Computed values

InSiO3 (P-31m, no. 162), at 300 K
functional: r²SCAN
frequency below which heat is carried (50%): 56 cm-1
frequency below which heat is carried (90%): 136 cm-1

lutetium metaphosphate (Cc, no. 9), at 300 K
functional: r²SCAN
frequency below which heat is carried (50%): 46 cm-1

YVO4 (I41/amd), at 600 K
functional: r²SCAN
frequency below which heat is carried (50%): 82 cm-1
frequency below which heat is carried (90%): 277 cm-1

Cs2NaAsO4 (P21/m), at 300 K
functional: r²SCAN
frequency below which heat is carried (50%): 30 cm-1
frequency below which heat is carried (90%): 97 cm-1

Cu2InCrO4 (P-3m1), at 300 K
functional: r²SCAN+U
frequency below which heat is carried (50%): 58 cm-1
frequency below which heat is carried (90%): 201 cm-1

ordered Ga0.125Al0.875N (Cm, no. 8), at 600 K
functional: r²SCAN
frequency below which heat is carried (50%): 115 cm-1
frequency below which heat is carried (90%): 347 cm-1